Computed values

Compound  Symmetry  Case  Functional  Result
TaNi2  I4/mmm  +1% uniaxial strain along [110]  DFT-PBEsol  density of states N(E) averaged over approximately EF ± 0.2 eV 0.435 states/eV per atom; average Fermi velocity 4.196 10⁵ m/s; direction-averaged Drude plasma frequency 4.242 eV; directionally averaged resistivity–mean free path product 12.95 10⁻¹⁶ Ω m²; E_strained − E_unstrained 1.412 meV atom⁻¹; axial stress under uniaxial loading (tensile positive) 3.521 GPa
tetragonal Zr2Ni  I4/mcm  -  DFT-PBE  density of states N(E) averaged over approximately EF ± 0.2 eV 1.088 states/eV per atom
CrB-type calcium monosilicide  Cmcm  -  DFT-PBEsol  density of states N(E) averaged over approximately EF ± 0.2 eV 0.464 states/eV per atom; average Fermi velocity 3.732 10⁵ m/s; G_VRH 40.94 GPa; Hill-averaged Young's modulus 99.06 GPa; ν (Hill average) 0.210; speed of sound (longitudinal, polycrystalline) 6.741 km/s
LaMo2B2  I4/mmm  -  DFT-PBE  density of states N(E) averaged over approximately EF ± 0.2 eV 0.276 states/eV per atom
trigonal AgAl  P3m1  -  PW91  density of states N(E) averaged over approximately EF ± 0.2 eV 0.264 states/eV per atom; average Fermi velocity 8.731 10⁵ m/s
nickel monogermanide  -  (001)-oriented film, about 12 Å thick, with Si for the outermost Ge  DFT-PBE  density of states N(E) averaged over approximately EF ± 0.2 eV 0.424 states/eV per atom
cubic hafnium(IV) carbide  Fm-3m  on the lattice of TiC  DFT-r2SCAN  density of states N(E) averaged over approximately EF ± 0.2 eV 0.114 states/eV per atom
B2 YZn  Pm-3m  -1.5% uniaxial strain along [001]  DFT-r2SCAN  density of states N(E) averaged over approximately EF ± 0.2 eV 0.915 states/eV per atom; average Fermi velocity 3.713 10⁵ m/s; direction-averaged Drude plasma frequency 4.514 eV; intraband plasma frequency ωp (E ∥ ab) 4.551 eV; c-axis unscreened plasma energy 4.439 eV; directionally averaged resistivity–mean free path product 11.01 10⁻¹⁶ Ω m²